DFT-r2SCAN gives Sr3Ag2 (P4/mbm, No. 127) a unit cell volume of 347.1 Å³ and a number of atoms in the cell of 10.
DFT-r2SCAN gives rutile-type ZrO2 (P42/mnm) a unit cell volume of 77.31 Å³ and a number of atoms in the cell of 6.
DFT-HSE06 gives Sn2ZnSb2 (P3m1, No. 156) a unit cell volume of 139.8 Å³ and a number of formula units Z of 1.
PET-OMat-S+D3(BJ) (machine-learned potential) gives B2 BaSe a unit cell volume of 62.00 Å³ and a number of formula units Z of 1.
TPSS predicts that K2MoF6 (P-3m1, No. 164) has a unit cell volume of 148.5 Å³ and a number of atoms in the cell of 9.
DFT-r2SCAN gives BaLaIn2Sn2 (P-3m1, No. 164) a unit cell volume of 198.6 Å³ and a number of atoms in the cell of 6.
DFT-r2SCAN gives NbCrPt6 (P-6m2, No. 187) a unit cell volume (8 atoms) of 122.4 Å³.
PET-MAD-S 1.6 (machine-learned potential) gives ZnTiN2 (I41/amd) a unit cell volume of 157.0 Å³, a number of atoms in the cell of 16 and a volume per atom of 9.814 Å³.
r2SCAN+rVV10 gives Y2CH2 (P-3m1, No. 164) a unit cell volume of 69.35 Å³ and a number of atoms in the cell of 5.
DFT-r2SCAN gives Na2CaHfSe4 (P2/m, No. 10) a unit cell volume (8 atoms) of 195.4 Å³.
DFT-PBEsol predicts that Al4AsN3 (Cm, No. 8) has a unit cell volume (Z = 2) of 208.8 Å³ and a volume per atom of 13.05 Å³.
DFT-r2SCAN predicts that Sc2Hf8Sn2N9 (R-3m, No. 166) has a unit cell volume (hexagonal axes, 63 atoms) of 831.0 Å³ and a volume per atom of 13.19 Å³.
r2SCAN+rVV10 gives MnF3 (C2/c, No. 15) a unit cell volume (16 atoms) of 193.4 Å³ and a volume per atom of 12.09 Å³.
DFT-r2SCAN predicts that KTlRuF6 (F-43m, No. 216) has a unit cell volume (36 atoms) of 592.6 Å³.
MACE-MPA-0 (machine-learned potential) predicts that pyrochlore La2Ti2O7 has a unit cell volume (Z = 8) of 1152 Å³.
DFT-PBEsol gives CeRu2P2 (I4/mmm, No. 139) a unit cell volume (10 atoms) of 156.1 Å³.